Computed values

Q: What does r2SCAN shifted to the HSE06 gap give for Ag1 Bi2 Ce1 Li2 (space group P-3m1, no. 164)?
A: The no(589 nm) is 3.67 and the index of refraction along c at a wavelength of 589 nm is 4.41.